DFT results

crystal	space group	theory	result
NiTi2S4	C2/m	r²SCAN	average QTAIM atomic volume of Ni 10.2 Å³; average QTAIM atomic volume of Ti 9.0 Å³; average QTAIM atomic volume of S 21.4 Å³
In₂Pt₉Ta	P4/mmm	r²SCAN	average QTAIM atomic volume of Ta 11.5 Å³; average QTAIM atomic volume of Pt 17.2 Å³; average QTAIM atomic volume of In 13.0 Å³
AlSr₃Ge₂	Pnma	r²SCAN	average QTAIM atomic volume of Sr 22.8 Å³; average QTAIM atomic volume of Al 21.9 Å³; average QTAIM atomic volume of Ge 46.1 Å³
CaIr2As2	P4/nmm	r²SCAN	average QTAIM atomic volume of Ca 13.1 Å³; average QTAIM atomic volume of Ir 21.6 Å³; average QTAIM atomic volume of As 16.9 Å³
HfSr₂S₄	P2₁/m	r2SCAN+rVV10	average QTAIM atomic volume of Sr 19.4 Å³; average QTAIM atomic volume of Hf 14.1 Å³; average QTAIM atomic volume of S 34.0 Å³
PaY₂K₂Se₆	C2/m	r2SCAN+rVV10	average QTAIM atomic volume of K 22.2 Å³; average QTAIM atomic volume of Y 15.3 Å³; average QTAIM atomic volume of Pa 21.3 Å³; average QTAIM atomic volume of Se 40.0 Å³
C₁₆H₁₈O₂	Fdd2	r2SCAN+rVV10	average QTAIM atomic volume of C 9.9 Å³; average QTAIM atomic volume of H 6.6 Å³; average QTAIM atomic volume of O 14.5 Å³
C15H20N4	C2/m	r2SCAN+rVV10	average QTAIM atomic volume of C 7.5 Å³; average QTAIM atomic volume of H 6.0 Å³; average QTAIM atomic volume of N 13.2 Å³
ZrCuRbTe₃	P2₁/m	r2SCAN+rVV10	average QTAIM atomic volume of Rb 29.0 Å³; average QTAIM atomic volume of Cu 15.6 Å³; average QTAIM atomic volume of Zr 14.9 Å³; average QTAIM atomic volume of Te 42.4 Å³
CuLaCaTeSe₂	Cmcm	r2SCAN+rVV10	average QTAIM atomic volume of Ca 15.0 Å³; average QTAIM atomic volume of La 21.9 Å³; average QTAIM atomic volume of Cu 15.5 Å³; average QTAIM atomic volume of Te 40.7 Å³; average QTAIM atomic volume of Se 35.5 Å³
Ga₁₂PdY₂	P4/nbm	r²SCAN	average QTAIM atomic volume of Y 17.0 Å³; average QTAIM atomic volume of Pd 19.4 Å³; average QTAIM atomic volume of Ga 18.7 Å³
C8H16Au2N8Ni	C2/m	r2SCAN+rVV10	average QTAIM atomic volume of Ni 9.1 Å³; average QTAIM atomic volume of Au 26.2 Å³; average QTAIM atomic volume of C 9.8 Å³; average QTAIM atomic volume of N 16.5 Å³; average QTAIM atomic volume of H 5.2 Å³